Calculated properties

We ran PBE+D3(BJ) on a freestanding sheet of BiC2Nb [R3m, no. 160] (3 layers) and found that its cleavage energy is 0.61 J m-2.
We ran DFT (r2SCAN) on IIn4Ir [P4/nbm, no. 125] (no spin) and found that its theoretical density is 7.73 g/cm3, its cohesive energy per atom is 3.14 eV per atom and its D(EF) is 0.383 per eV per atom.
We ran PBE+D3(BJ) on ZB InP (-1.2% uniaxial strain along [111]) and found that its calculated lowest direct bandgap is 0.591 eV. Measurements on unstrained InP (zincblende, F-43m) find a band gap of 1.42 eV (0 K).
When a F atom occupying an O lattice site (FO) (next to 2 Nb) in NbO5Ta [P2/m, no. 10] (1 in 20) is calculated with DFT (r2SCAN) (remark: doubtful: it includes the strain energy of another functional's geometry), the substitution energy is 0.13 eV.